First-principles data

When FeRhAl₂ (P4/mmm) is calculated with r2SCAN, the optical dielectric constant (real part, 633 nm) is -2.5 and the absorptive part ε_2 of the complex permittivity for 633 nm light is 17.
When Cl replacing S (site 6 of 7) in Ag₄CdGe₂S₇ (Cc) (1 in every 14 substituted) is calculated with LDA (remark: doubtful: the moment doesn't fit the electron count, so bands are partly filled on this k-mesh), the total magnetic moment per cell is 0.889 μ_B and the maximum local spin moment is 0.189 μ_B.
We ran anisotropic Eliashberg theory in r²SCAN on TiNbC₂ (P4/mmm) and found that its anisotropic Eliashberg T_c (r2SCAN) is 5.5 K.
When LiZr₄O₄N₂ (P2/m) is calculated with r2SCAN, the calculated bandgap is 0.00 eV.
In the lab, SnO2 (P42/mnm) shows a highest zone-centre phonon of 782 cm⁻¹ (rutile, single crystal, B2g). When rutile SnO₂ is calculated with rev-vdW-DF2 (remark: without LO-TO splitting), the maximum zone-center phonon frequency (no LO-TO splitting) is 723 cm-1.
When a random alloy of Ga0.625Mo0.375N (P63mc) is calculated with r2SCAN (remark: The cell didn't keep the structure that is given, since its atoms lie 0.29 Å (rms) from their sites, so its values are those of a distorted form), the ΔH_f is -0.32 eV/atom.
When a random alloy of Ir₀.₅₀₈Ni₀.₄₉₂ (Fm-3m) is calculated with r2SCAN, the ΔH_f is 0.04 eV/atom.
We ran r2SCAN on Sr₂(CN₂)Cl₂ (C2/m) and found that its α_e is 2.71, its polaronic binding energy of a conduction electron is 104 meV, its electron polaron effective mass is 0.86 m₀, its dimensionless Fröhlich hole–phonon coupling constant is 7.93 and its effective longitudinal optical phonon frequency is 37 meV.
When Y₄PtTeS₂ (P2/m) is calculated with r2SCAN, the ΔH_f is -1.79 eV/atom.
We ran r2SCAN on CaZrIrO₆ (P-31c) and found that its Weiss constant θ is -170 K.
We ran r²SCAN+rVV10 on Pd₃Te₂(010) on a CaGeN₂(001) substrate and found that its shortest film–substrate distance is 2.08 Å and its interfacial dipole is 0.71 eV.
We ran r2SCAN on FeCo₇ (P4/mmm) and found that its hyperbolic bandwidth is 0.00 eV and its mean imaginary part of the interband dielectric function from 800 to 2500 nm is 31.
When ordered Hg₀.₇₅Zn₀.₂₅Se₀.₅Te₀.₅ (Amm2) is calculated with HISS, the average volume per atom is 30.0 Å3/atom.
We ran r2SCAN on EuZn₂Sn₂ (P4/nmm) and found that its density is 7.30 g cm⁻³.
We ran r²SCAN+rVV10 on TiSb₃S₈ (R-3m) and found that its optical dielectric constant (real part, 633 nm) is 5.8 and its absorptive part ε_2 of the complex permittivity for 633 nm light is 3.3.
We ran r2SCAN on Zn3GeTe2F6 (C2) and found that its V_zz at the Ge nucleus is -5.88 ×10²¹ V/m², its EFG asymmetry (Ge) is 0.20, its magnitude of the Ge quadrupole coupling constant is 27.9 MHz, its highest pure quadrupole resonance frequency of germanium is 4.63 MHz, its V_zz at the Te nucleus is 7.62 ×10²¹ V/m² and its EFG asymmetry (Te) is 0.36.
We ran r2SCAN on Na₂CaPuO₄ (P2/m) and found that its hole effective mass m_h* at 16° from [001] is 15 m₀, its hole effective mass along b is 39 m₀ and its hole effective mass at 16° from the normal to the bc plane is 48 m₀.
We ran r2SCAN on a (0001)-oriented surface of Ti₅Ga₃ (P6₃/mcm) (top layer 2 Ti, then Ti₃Ga₃) and found that its workfunction is 3.04 eV.
When Nb₄InC₂O (P-6m2) is calculated with r2SCAN, the V_zz at the In nucleus is -22.7 ×10²¹ V/m², the EFG asymmetry (In) is 0.00, the magnitude of the In quadrupole coupling constant is 424 MHz, the highest pure quadrupole resonance frequency of indium is 70.7 MHz, the V_zz at the C nucleus is 0.37 ×10²¹ V/m² and the EFG asymmetry (C) is 0.00.
We ran r2SCAN on LaNiIrAs₂ (P4/nmm) and found that its 5d-projected local density of states at the Fermi level per eV per lanthanum atom is 0.40, its 4f-projected local density of states at the Fermi level per eV per lanthanum atom is 0.11, its 3d-projected local density of states at the Fermi level per eV per nickel atom is 0.70, its 5d-projected local density of states at the Fermi level per eV per iridium atom is 0.36, its 4s-projected local density of states at the Fermi level per eV per arsenic atom is 0.037 and its 4p-projected local density of states at the Fermi level per eV per arsenic atom is 0.28.
When MgNiSn₂O₆ (R3) (ferromagnetic order) is calculated with PBEsol, the average volume per atom is 11.2 Å3/atom.
We ran r2SCAN on Ni₃Te₂ (P2₁/m) and found that its ω_p is 3.13 eV, its rms band velocity at the Fermi level is 3.03 ×10⁵ m/s, its ρ_0 × λ is 16.2 ×10⁻¹⁶ Ω m², its min. plasma freq. is 2.44 eV, its largest intraband plasma frequency is 3.59 eV and its resistivity × MFP along the best axis is 12.2 ×10⁻¹⁶ Ω m².
When AgCd₂AtO₆ (R3) is calculated with r2SCAN, the calculated E_gap with SO coupling is 0.00 eV.
When WPdSi₂ (P4/mmm) is calculated with HSEsol, the calculated bandgap is 0.00 eV.